δ-Pd₂Al₃ [P-3m1] was studied in r²SCAN, where its E_form equals -0.80 eV atom⁻¹.

Within r2SCAN+rVV10, Si₂P₄O₃F₂ [P2₁] is found to have a calculated E_P at the smallest direct gap of 2.42 eV.

Within GGA-PBEsol, LiBr [Fm-3m] (on the lattice of LiCl) is found to have an ε(0) of 7.5. As measured, unstrained LiBr (NaCl type, Fm-3m) has a static permittivity of 13.2 (infrared reflectivity oscillator fit).

Cs₃GaWO₆ [Cmc2₁] was studied in r²SCAN, where its V/N equals 21.7 Å³/atom.

Within r²SCAN, ZnHfF₆ [P312] is found to have a V/N of 13.3 Å³/atom.

Within r²SCAN, Ca₂Ir₂Ge [C2/m] is found to have a V/N of 21.0 Å³/atom.

K₃Ni₂Cl₂F₅ [I4/mmm] was studied in r2SCAN linear response, Monte Carlo, where its AFM transition temperature T_N from linear-response J_ij equals 160 K.

Within PET-OMAD-S (machine-learned potential), Ge₅Si [P3m1] is found to have a V/N of 22.2 Å³/atom.

CsZnAs [P6₃/mmc] was studied in DD-r2SCANH with spin-orbit coupling, where its calculated electronic band gap equals 1.21 eV.

wurtzite aluminum nitride (+1% uniaxial strain along [11-20]) was studied in PBE+D3(BJ), where its hole effective mass (harmonic mean over directions) equals 0.663 m0.

YbAl2Si2 [P-3m1] was studied in r²SCAN, where its E_form equals -0.40 eV atom⁻¹.

AlCoCu₂ [P4mm] was studied in EAM (force field) (remark: doubtful: it relaxed to a cell whose proportions differ from the given one's by over 8%), where its elastic modulus C44 equals 74.09 GPa and its polycrystalline Poisson's ratio ν (Hill average) equals 0.365.